tetragonal La$_{4}$YTe$_{5}$ (I4/m) was studied in r2SCAN+rVV10, where its Drude plasma frequency equals 4.34 eV, its rms electron group velocity at E$_{F}$ equals 5.86 ×10⁵ m/s, its electrical resistivity times electron MFP equals 16.5 ×10⁻¹⁶ Ω m², its lowest free-carrier plasma energy equals 4.18 eV, its highest plasma frequency ω$_{p}$ in any direction equals 4.64 eV and its figure of merit ρλ along the optimal transport axis equals 14.7 ×10⁻¹⁶ Ω m².
trigonal Ca$_{3}$Cu$_{2}$Ge$_{2}$P$_{4}$ (P$\bar{3}$m1) was studied in r2SCAN+rVV10, where its Drude plasma frequency equals 1.05 eV, its rms electron group velocity at E$_{F}$ equals 3.02 ×10⁵ m/s, its electrical resistivity times electron MFP equals 147 ×10⁻¹⁶ Ω m², its lowest free-carrier plasma energy equals 0.55 eV, its highest plasma frequency ω$_{p}$ in any direction equals 1.23 eV and its figure of merit ρλ along the optimal transport axis equals 114 ×10⁻¹⁶ Ω m².
monoclinic Y$_{4}$Sc$_{2}$Zn$_{3}$C$_{3}$ (C2/c) was studied in DFT (r2SCAN), where its Drude plasma frequency equals 1.88 eV, its rms electron group velocity at E$_{F}$ equals 1.98 ×10⁵ m/s, its electrical resistivity times electron MFP equals 31.0 ×10⁻¹⁶ Ω m², its lowest free-carrier plasma energy equals 1.63 eV, its highest plasma frequency ω$_{p}$ in any direction equals 2.01 eV and its figure of merit ρλ along the optimal transport axis equals 27.8 ×10⁻¹⁶ Ω m².
Within DFT (r2SCAN), tetragonal La$_{2}$IrIn (P4/mmm) is found to have a Drude plasma frequency of 4.24 eV, an rms electron group velocity at E$_{F}$ of 5.30 ×10⁵ m/s, an electrical resistivity times electron MFP of 15.7 ×10⁻¹⁶ Ω m², a lowest free-carrier plasma energy of 3.15 eV, a highest plasma frequency ω$_{p}$ in any direction of 4.69 eV and a figure of merit ρλ along the optimal transport axis of 12.8 ×10⁻¹⁶ Ω m².